ZrNbMoIr [F-43m]; r2SCAN meta-GGA; orbital-resolved DOS at EF for Zr 4d (eV⁻¹ per Zr atom): 0.21; orbital-resolved DOS at EF for Nb 4d (eV⁻¹ per Nb atom): 0.36; orbital-resolved DOS at EF for Mo 4d (eV⁻¹ per Mo atom): 0.25; orbital-resolved DOS at EF for Ir 5d (eV⁻¹ per Ir atom): 0.25
PdZrHfMg [P4mm]; r2SCAN meta-GGA; formation energy: -0.41 eV/atom
AgZrHf2N [P4/mmm]; DFT (PBEsol); D(E) averaged from about 0.2 eV below to about 0.2 eV above EF: 0.485 states/eV per atom; G_VRH: 90.75 GPa; Young's modulus E in the Hill approximation: 230.7 GPa; elastic stiffness constant C11: 327.4 GPa; elastic stiffness constant C12: 94.07 GPa; elastic stiffness constant C13: 85.28 GPa
Ni2Co13 [P-1]; r2SCAN meta-GGA; occupation n_3d per Co atom: 7.7; centre of gravity of the occupied Co 3d states with respect to the Fermi energy: -3.29 eV; occupation n_3d per Ni atom: 8.8; centre of gravity of the occupied Ni 3d states with respect to the Fermi energy: -2.39 eV
GeSe2O6 [P21/c], substitutional gallium on the germanium site, at the chemical potential limit most favorable to the defect; r2SCAN with HSE06 band edges; midgap formation energy: -0.14 eV
ordered SnSe0.25S0.75 [Pm]; r2SCAN+rVV10 (remark: without LO-TO splitting); maximum zone-center phonon frequency (no LO-TO splitting): 281 cm^-1
Ga2PdHf [Pnma]; PET-MAD-S 1.6 (machine-learned potential); formation energy: -0.63 eV/atom
MnIBr [P21/c]; r2SCAN+U+rVV10; largest on-site spin moment (sphere-integrated): 4.56 Bohr magnetons; stabilization energy of the best altermagnetic state over the best competing magnetic state: -2.7 meV per magnetic atom
FePd2Pt6 [P42/mnm]; r2SCAN meta-GGA; iron electric field gradient (EFG) asymmetry parameter: 0.98; palladium electric field gradient (EFG) asymmetry parameter: 0.26
NiVB [Cmcm]; r2SCAN meta-GGA; 11 component of the elastic stiffness tensor in Voigt notation: 378 GPa; 12 component of the elastic stiffness tensor in Voigt notation: 163 GPa; 13 component of the elastic stiffness tensor in Voigt notation: 226 GPa; 22 component of the elastic stiffness tensor in Voigt notation: 478 GPa; 23 component of the elastic stiffness tensor in Voigt notation: 140 GPa; 33 component of the elastic stiffness tensor in Voigt notation: 444 GPa
MgScNS [P4/mmm]; r2SCAN meta-GGA; lowest zone-centre optic mode frequency (negative when imaginary): -208.9 cm^-1
Sc2O2S(0001) with a MgCl2(0001) overlayer, lattice match 2; r2SCAN+rVV10; ideal work of separation: 0.225 J m-2; shortest distance across the interface: 3.16 Å; interface dipole: -0.0549 eV
GaRh3B [P63/mmc]; r2SCAN meta-GGA; C_abs/V of a small sphere in water (400–700 nm): 17 μm²/μm³; C_abs/V of a small sphere in water (700–1350 nm): 4.4 μm²/μm³
Ra2In2O5 [Ima2], interstitial Ra; HSE06 hybrid DFT (remark: further charges may be stable); (2+/1+) thermodynamic transition level above the valence band edge: 1.83 eV; (2+/1+) thermodynamic transition level below the conduction band edge: 0.06 eV; (1+/0) thermodynamic transition level above the valence band edge: 1.87 eV; donor ionization energy (1+/0): 0.01 eV
Pb2ZnSe3 [P-3m1]; DFT (PBEsol); formation energy: -0.46 eV/atom
GaN (gallium nitride), substitutional manganese on the gallium site paired with a native nitrogen interstitial; HSE06 hybrid DFT (remark: shallow levels aren't counted); highest stable q: 2 e; lowest stable net charge: -1 e
InCoTeO5 [P21/c]; r2SCAN+U+rVV10; largest site-resolved magnetic moment: 2.55 Bohr magnetons; saturation magnetic polarisation Js: 0.00 T; FM stabilisation energy against the most favourable competing order: -2 meV per magnetic atom
Ti4SiC2 [P63/mmc]; r2SCAN meta-GGA; magnetization M: 0.00 μ_B/atom
Cd3HgSeTe3 [P3m1]; DFT-LDA; volume: 32.1 Å³/atom
Zn6AuPtBa2 [Fm-3m]; r2SCAN meta-GGA; R at λ = 450 nm: 56 %; R at λ = 550 nm: 50 %; R at λ = 633 nm: 47 %; R at λ = 650 nm: 46 %
HfTi2AgN [P4/mmm]; r2SCAN meta-GGA; reflectance dip wavelength: 540 nm; R at the reflectance dip: 49 %
C3H10HgI3N [P21/c]; r2SCAN + spin-orbit coupling; VB spin splitting: 0.00 meV; valence-band spin-splitting constant: 0.00 eV Å; spin splitting ΔCB: 0.00 meV; conduction-band spin-splitting coefficient α: 0.00 eV Å
a-O66.67Te33.33, substitutional zirconium on the tellurium site, site-to-site average; HSE06 hybrid DFT (remark: this method failed its lab check; a learned potential made the glass; the carrier often lies away from the defect); (1+/0) thermodynamic transition level above the valence band edge: 0.66 eV; donor ionization energy (1+/0): 3.27 eV; acceptor ionization energy (0/1−): 2.87 eV; (0/1−) thermodynamic transition level below the conduction band edge: 1.05 eV
Ag5Ca6 [Immm]; r2SCAN meta-GGA; NN Ca–Ag separation: 3.14 Å
CaF2-type Ga2Pt; PBEsol + spin-orbit coupling; electron-phonon interaction constant λel-ph: 0.65; share of the total EPC constant due to the three lowest-frequency phonon branches: 68 %; superconducting transition temperature: 1.9 K; anisotropic superconducting transition temperature: 1.9 K; McMillan Tc: 2.2 K; Allen–Dynes Tc: 2.3 K; vs experiment: superconducting temperature = 1.8 K (CaF2 type)
Sb2TeSe2(0001) with a hexagonal MoTe2(0001) overlayer; r2SCAN+rVV10; ideal work of separation: 0.282 J m-2; shortest distance across the interface: 3.80 Å
NbRu6In5 [Cmmm]; r2SCAN meta-GGA; R at λ = 450 nm: 53 %; R at λ = 550 nm: 50 %; R at λ = 633 nm: 48 %; R at λ = 650 nm: 47 %
In5Mg5Sr2 [Pmmm]; r2SCAN meta-GGA; shear elastic modulus: 19.4 GPa; Young's modulus of elasticity: 49.8 GPa; Poisson's ratio: 0.28; density: 4.41 g/cm^3; bulk modulus: 37.6 GPa; universal anisotropy index (5G_V/GR + KV/KR − 6): 0.13
PbRuTeO6 [P312], at 5 GPa; r2SCAN meta-GGA; lowest zone-centre optic mode frequency (negative when imaginary): 90.09 cm^-1
platinum cobaltate delafossite; r2SCAN+U; bulk modulus K: 262 GPa
NaPuC2O6 [Pmc21]; r2SCAN shifted to the HSE06 gap; real part of the refractive index for E ∥ a at 589 nm: 1.77; refractive index nb at 589 nm: 1.75; refractive index at 589 nm for light polarized along c: 1.65
AlZn2Y [R-3m]; SCAN; formation energy: -0.42 eV/atom